DFT results

HSE run on monoclinic HfO2 (P21/c), vacancy of Hf next to interstitial Li (remark: the host may rearrange around v_Hf–Li_i(+1)) finished: transition level (+/-) above E_v = 1.49 eV, transition level (+/-) below E_c = 4.19 eV
MS-B86bl run on Ba2Al (P-62m), Sn-on-Al substitution (Sn(Al)) (3-fold site), 11.1% Sn doping finished: electronic DOS in a window of about ±0.4 eV centered on the Fermi energy = 1.107 states/eV per atom
r2SCAN+U run on CoTeO3 (Pnma), at 300 K finished: κ_L along a in a single 100 nm grain = 2.5 W/(m K), lattice contribution to the thermal conductivity along b within one grain of size 100 nm = 3.2 W/(m K), κ_L along c in a single 100 nm grain = 2.3 W/(m K)
r²SCAN run on BaRh(PO4)2 (C2/m) finished: incompressibility = 73 GPa
PBEsol + SOC run on Ta2Si (I4/mcm) finished: intrinsic resistivity at 300 K = 40 μΩ-cm [measured: resistivity = 124 μΩ cm (293 K)]
r2SCAN+U run on MnGaIrO6 (C2/c), temp. 300 K finished: κ_lat (a axis) = 11 W/(m K), lattice contribution to the b-axis thermal conductivity = 12 W/(m K), lattice thermal conductivity along the c axis = 8.2 W/(m K)
r²SCAN run on LiYbAlCl6 (P-31c) finished: mean atoms-in-molecules (AIM) basin volume for Li = 3.5 Å^3, mean atoms-in-molecules (AIM) basin volume for Yb = 16.8 Å^3, mean atoms-in-molecules (AIM) basin volume for Al = 4.3 Å^3, mean atoms-in-molecules (AIM) basin volume for Cl = 29.4 Å^3
r2SCAN+rVV10 shifted to the HSE06 gap run on C8H20Cl2CoN4O4 (P-1) finished: n (λ = 589 nm, E at 29° to b) = 1.55, index of refraction at 589 nm approximately perpendicular to the bc-plane = 1.57, RI at 589 nm (40° from the c axis) = 1.68
r²SCAN run on Sc3Cu2In3 (P-62m) finished: volume-normalised absorption cross-section of a small spherical particle in water over 400–700 nm = 19 μm²/μm³, volume-normalised absorption cross-section of a small spherical particle in water over 700–1350 nm = 6.1 μm²/μm³
HSE run on Li3UO4 (Cmmm) (remark: doubtful: it includes the strain energy of another functional's geometry) finished: total energy with respect to the I4/mmm-ordered phase = 63.75 meV per atom
r2SCAN+rVV10 run on cubic CdS (110) on tetragonal BaTiO3 (110), lattice match 2 finished: work of separation = 1.14 J m⁻², shortest distance across the interface = 2.46 Å, interface dipole barrier = 1.03 eV
r²SCAN run on Ba2RhO3F (P4/nmm) finished: √⟨u_c²⟩ of Ba at 298 K = 0.084 Å, rms thermal displacement of Ba atoms normal to the c axis at 298 K = 0.084 Å, √⟨u_c²⟩ of Rh at 298 K = 0.081 Å, rms thermal displacement of Rh atoms normal to the c axis at 298 K = 0.059 Å, √⟨u_c²⟩ of O at 298 K = 0.099 Å, rms thermal displacement of O atoms normal to the c axis at 298 K = 0.095 Å